ScGa2N3 (Imm2) by r2SCAN -> volume of the unit cell (Z = 2) 149.2 Å³
delta′-LiAl3 (Pm-3m) by PBE -> volume of the unit cell 65.42 Å³, number of formula units Z 1, volume per atom 16.35 Å³
TiTaSi4 (C2/m) by r2SCAN -> volume of the unit cell (24 atoms) 348.8 Å³, volume per atom 14.53 Å³
YbIrIn5 (P4/mmm) by MACE-MPA-0 (machine-learned potential) -> volume of the unit cell (7 atoms) 166.8 Å³
Ag2CeN2 (P-3m1) by PBEsol -> volume of the unit cell (Z = 1) 73.16 Å³, volume per atom 14.63 Å³
NaDyS2 (R-3m) by rev-vdW-DF2 -> volume of the unit cell (hexagonal axes, 12 atoms) 268.1 Å³
Li7Pr2C (P2/m) by r2SCAN+rVV10 -> volume of the unit cell (20 atoms) 456.4 Å³
cubic perovskite CaNbO3 (Pm-3m) by MACE-MPA-0 (machine-learned potential) -> volume of the unit cell 65.85 Å³, number of atoms in the cell 5
Sc2PdAu3 (P4mm) by MACE-MPA-0 (machine-learned potential) -> volume of the unit cell (Z = 1) 111.2 Å³, volume per atom 18.53 Å³
Rb3La2PmSe6 (C2/m) by r2SCAN+rVV10 -> volume of the unit cell 792.0 Å³, number of formula units Z 2, volume per atom 33.00 Å³
BaSrPb2O6 (P4/mmm) by MACE-MPA-0 (machine-learned potential) -> volume of the unit cell (10 atoms) 160.9 Å³
In7HfO12 (R-3) by r2SCAN -> volume of the unit cell (hexagonal axes) 802.2 Å³, number of atoms in the cell 60
YScAlN3 (Imm2) by PBE -> volume of the unit cell (12 atoms) 141.6 Å³
MgHgZnSe3 (Imm2) by r2SCAN -> volume of the unit cell (Z = 2) 312.8 Å³
Ti5SiSb2 (I4/mcm) by PBEsol -> volume of the unit cell 538.6 Å³, number of formula units Z 4
ScInTe3 (Cmc2_1) by HSE06+D3 -> volume of the unit cell 597.0 Å³, number of atoms in the cell 20